Crystal & Space group & Case & Theory & Result \\
\hline
PaGa₂PbBr₈ & P2/m, monoclinic & - & r2SCAN+rVV10 & theoretical smallest valence-to-conduction band separation at the same k-point 1.16 eV; bandgap calculated with spin–orbit coupling (SOC) 0.93 eV \\
CdCs₂O₂ & C2/m, monoclinic & - & r2SCAN+rVV10 & maximum phonon wavenumber 599 cm^-1; ωLO,max at Γ 599 cm^-1 \\
PuAlF₆ & Fm-3m, cubic & - & r²SCAN & E above hull 93 meV/atom; atomization energy per atom 5.45 eV/atom; ρ 4.64 g/cc \\
Ca₃Sr₁₃ & Amm2, orthorhombic & - & r²SCAN & closest Ca–Ca contact distance 4.16 angstrom; nearest-neighbour bond length d(Sr–Ca) 4.18 angstrom; closest Sr–Sr contact distance 4.20 angstrom \\
Ga₂Ag₂GeO₆ & C2/m, monoclinic & valence-band holes & HSE06 + SOC & thermopower S with 1e+18 carriers/cm³ at 600 K 710 μV/K; thermopower S with 1e+19 carriers/cm³ at 600 K 512 μV/K; thermopower S with 1e+20 carriers/cm³ at 600 K 314 μV/K; thermopower S with 1e+21 carriers/cm³ at 600 K 123 μV/K \\
InHg₂LiSe₂S₂ & P-4, tetragonal & ε_biax = +1% in the (001) plane & rSCAN & conduction-band effective mass 0.14 mₑ \\
GeIrSe & P2₁, monoclinic & 300 K & r²SCAN & grain-interior phonon thermal conductivity parallel to a at 100 nm grain size 7.9 W/(m K); κL along b in a single 100 nm grain 8.9 W/(m K); lattice thermal conductivity along the c axis within a single 100 nm grain 8.5 W/(m K) \\
tetragonal tungstia & P4/ncc, tetragonal & ε_[110] = -1.5%, uniaxial & r²SCAN & avg. transverse strain εT -0.131 % \\
CoBaN₃ & Cmcm, orthorhombic & - & r²SCAN & DOS at the Fermi level 0.19 per eV per atom \\
Be₁₃Yb & Fm-3c, cubic & - & r²SCAN & Im ε_inter at ħω = 3 eV 12; Im ε_inter at ħω = 5 eV 12 \\
ScPdCuGe2 & I-4m2 & -3.6% biaxial strain in the (001) plane, other dimensions held & SevenNet-l3i5 (machine-learned potential) & strain-induced change in total energy 33.27 meV/atom; mean biaxial stress (tension positive) -9.773 GPa \\
Zn₇CdS₇Se & P3m1, trigonal & - & PET-MAD-S 1.6 (machine-learned potential) & C44 24.30 GPa; Hill-averaged Poisson ratio 0.316; polycrystalline longitudinal elastic wave velocity vl 5.000 km s⁻¹; transverse elastic wave velocity in the polycrystal 2.596 km s⁻¹; ΘD (elastic) 315.6 K \\
GaSbSe & Cm & at 2 GPa & HSE & conduction-band effective mass 0.51 mₑ \\
NiSi(111) covered by RuO₂(110) & - & - & r2SCAN+rVV10 & separation work 2.51 J/m^2; minimum interfacial distance 1.64 angstrom; contact potential difference V_CPD 0.663 eV \\
Ge₃O₄ & P4₂/mbc, tetragonal & - & r²SCAN & first-order pressure coefficient of the electronic gap 27.2 meV/GPa; theoretical bandgap volume deformation potential αV -2.34 eV; theoretical logarithmic volume derivative of the minimum direct bandgap -2.86 eV; bulk modulus under hydrostatic loading 86.1 GPa \\
Ta₂GeC & R3m, rhombohedral & - & r2SCAN+rVV10 & formation energy from the elements -0.5 eV/atom \\
PdNiSc₂ & P4/mmm, tetragonal & m/n superlattice, m = 3, n = 3 & GGA-PBEsol & ρ 6.464 g/cc; average nearest-neighbour interatomic distance 2.762 angstrom; unit-cell parameter a 3.195 angstrom; c 19.25 angstrom; average distance d_avg from Pd to the 8 nearest atoms 2.812 angstrom; average distance d_avg from Ni to the 8 nearest atoms 2.731 angstrom \\
GdHBrCl & P-6m2 & - & r2SCAN+rVV10 & magnetic moment per atom 0.0 Bohr magnetons per atom \\
tungsten sulfide selenide & P-6, hexagonal & - & r2SCAN+rVV10 & formation energy from the elements -0.7 eV/atom \\
NiSb2 & Pnnm & - & r²SCAN & shear modulus μ 49 GPa; modulus of elasticity in tension 126 GPa \\
In₄CuPd & I422, tetragonal & - & r²SCAN & ρ × λ (worst axis) 10.1 ×10⁻¹⁶ Ω m² \\
manganese germanium phosphide chalcopyrite & - & - & revTPSS & unit-cell parameter a 5.543 angstrom; c 10.464 angstrom \\
KYO2 & R-3m & - & r²SCAN & elastic tensor component C11 205 GPa; elastic tensor component C12 57.0 GPa; elastic tensor component C13 36.3 GPa; elastic tensor component C33 147 GPa; elastic tensor component C44 37.0 GPa; elastic tensor component C14 4.4 GPa \\
CrAgTe₂ (10-10) & R-3m, rhombohedral & film thickness 3.4 Å & GGA-PBEsol & magnetic moment per atom 0.8 Bohr magnetons per atom \\